Calculated properties

Q: What does PET-MAD-S 1.6 (machine-learned potential) give for Ga4B2As5Sb (P3m1)?
A: The E_form is -0.14 eV atom⁻¹.

Q: What does DFT-r2SCAN give for IrO₆Sc₃ (R3̄)?
A: The volume is 11.7 Å³/atom.

Q: What does DFT-r2SCAN give for CaCoRuSi₂ (P4/nmm)?
A: The calculated bandgap energy is 0.00 eV.

Q: What does DFT-r2SCAN give for Ba₂O₆PoPu (C2/m)?
A: The absolute local spin moment on Pu including SOC is 3.37 μ_B and the net spin magnetic moment including spin–orbit interaction is 3.82 μB per formula unit.

Q: What does r2SCAN+rVV10 give for iodyl fluoride (P2₁2₁2₁) (at 300 kelvin)?
A: The phonon frequency below which 50% of the heat is carried for a grain size of 100 nm is 52 cm⁻¹ and the phonon frequency below which 90% of the heat is carried for a grain size of 100 nm is 313 cm⁻¹.

Task: estimate the DFT-r2SCAN result for YCuSe2 (P1).
Answer: effective mass of holes at 22° to the c-axis 0.31 m_e, valence-band hole effective mass at an angle of 17° to the reciprocal axis a* 1.2 m_e and hole effective mass at 23° from the normal to the ac plane 1.4 m_e

Q: What does DFT-r2SCAN give for AlMgN₆Sc₂Zr₂ (C2/m) (spin-orbit: if heavy)?
A: The line resistivity at 8 nm linewidth and 300 K (square cross-section, r2SCAN with any spin-orbit coupling correction) is 45.8 μΩ-cm.

Q: What does HSE06 with spin–orbit coupling give for In0.8125Al0.125Ga0.0625As/In0.6875Al0.3125As on In0.625Al0.375As(001)?
A: The conduction band offset (second layer relative to the first layer) is 0.250 eV, the valence band offset (first layer relative to the second layer) is 0.116 eV, the calculated E_g(first layer) is 0.624 eV and the calculated E_g(second layer) is 0.990 eV.

Task: estimate the r2SCANh result for As₈O₃₂PbSr₃Zr₄ (C2/m) (spin polarization neglected).
Answer: volume 15.0 Å³/atom

Q: What does DFT-r2SCAN give for Au₃LaO₁₂Sc₄ (Im3̄)?
A: The energy above the hull (EAH) is 0.0 meV per atom, the energy of cohesion is 5.72 eV atom⁻¹, the D_calc is 7.58 g/cm^3 and the formation energy per atom including spin-orbit coupling is -2.518 eV atom⁻¹.

Task: estimate the DFT-r2SCAN result for Pd4BBi (C2/c).
Answer: avg. Bader vol. (Pd) 16.8 Å³, avg. Bader vol. (B) 6.3 Å³ and avg. Bader vol. (Bi) 20.9 Å³

Task: estimate the r2SCAN with spin–orbit coupling result for holes in AlGa₂La₃O₉ (P3̄m1).
Answer: thermopower at room temperature for a doping level of 1e+18 cm⁻³ 759 μV/K, thermopower at room temperature for a doping level of 1e+19 cm⁻³ 561 μV/K, thermopower at room temperature for a doping level of 1e+20 cm⁻³ 364 μV/K and thermopower at room temperature for a doping level of 1e+21 cm⁻³ 179 μV/K

Q: What does r2SCAN+rVV10 with HSE06 band edges give for rosiaite-type PbSb₂O₆(101̄2) contacted by hexagonal ZrB₂(112̄0) (remark: this method failed a lab check: a barrier's change between two metals on one substrate)?
A: The n-type SBH is 0.68 eV and the p-type SBH is 2.53 eV.

Q: What does DFT-HSE06 give for NiFeGaO4 (Imma)?
A: The largest absolute integrated magnetization in any Fe atomic sphere is 3.83 μ_B and the largest absolute integrated magnetization in any Ni atomic sphere is 1.65 μ_B.

Task: estimate the r2SCAN+rVV10 result for Immm Rb2PtS2(001) on Cmcm La3TaO7(001).
Answer: work of interfacial separation 0.778 J m-2, d_min (film–substrate) 2.79 Å and interface dipole (ID) -1.41 eV

Q: What does rVV10 give for tetragonal lead(II) oxide (remark: without LO-TO splitting)?
A: The top zone-centre optical mode is 386 cm⁻¹.

Q: What does DFT-HSE06 give for yttrium on the barium site (Y_Ba) in AgBaSe₃Y (Cmcm)?
A: The (1+/0) donor level above the valence band is 2.03 eV and the donor ionization energy (1+/0) is 0.04 eV.

Q: What does r2SCAN+rVV10 with HSE06 band edges give for orthorhombic BaGeO₃(001) contacted by cubic SrHg(100) (remark: this method failed a lab check: a barrier's change between two metals on one substrate)?
A: The n-type SBH is 1.51 eV and the p-type SBH is 3.99 eV.

Q: What does r2SCAN+rVV10 give for Ca₈Sb₅Te (I4̄)?
A: The minimum calcium–antimony bond distance d_min is 3.15 Å and the minimum calcium–tellurium bond distance d_min is 3.19 Å.

Q: What does DFT-r2SCAN give for Ca₂Cu₉Y (P6₃/mmc)?
A: The L* (CIELAB colour) is 83, the a* is 1, the CIE b* is 8 and the chroma in the CIE L*a*b* colour space is 8.

Task: estimate the DFT-r2SCAN result for AuNScTi₂ (P4/mmm).
Answer: imaginary part of the interband dielectric function at 0.5 eV 37, imaginary part of the interband dielectric function at 0.75 eV 27, imaginary part of the interband dielectric function at 1 eV 28, imaginary part of the interband dielectric function at 1.25 eV 28, imaginary part of the interband dielectric function at 1.5 eV 27 and imaginary part of the interband dielectric function at 2 eV 19

Q: What does r2SCAN+rVV10 give for AgKLiSbSe₄ (I4̄)?
A: The shear modulus of elasticity is 12 GPa and the Young's modulus is 31 GPa.

Q: What does WC give for Cu₃Si₂ (C2/m) (remark: doubtful: it includes the strain energy of another functional's geometry)?
A: The E_form is 0.01 eV atom⁻¹.

Task: estimate the r2SCAN+rVV10 result for C₇H₄N₂O₂Se (P2₁).
Answer: electron effective mass along b 7.5 m_e and m_e* at 2° from a 22 m_e